Calculated properties

Q: What does r2SCAN, averaged at 300 K give for rhombohedral CaIn2P2 (R-3m)?
A: The direction-averaged hole mass is 0.217 m_e.

When NaMnSb (P4/nmm) is measured, the density is 4.39 g/cm³ (Cu2Sb type, measured density).
Task: estimate the r2SCAN result for NaMnSb (P4/nmm).
Answer: theoretical density 4.47 g/cm³, decomposition energy ΔE_d (compound minus competing phases) -152 meV atom⁻¹ and E_coh per atom 2.80 eV atom⁻¹